DFT results

optB86b-vdW predicts that Sr2Pd2Mn2SiGe3 (C2) (remark: another spin order may be lower) has a net magnetic moment of 5.96 μB per formula unit.

r2SCAN+rVV10 gives Tl2CdSe2 (Ibam) a net magnetic moment of 0.00 μB per formula unit.

r2SCAN+rVV10 gives CrSnTe3 (P21/m) a net magnetic moment of 3.0 μB per formula unit.

r2SCAN+rVV10 predicts that monoclinic LaNCl (C2/m) has a net magnetic moment of 0.00 μB per formula unit.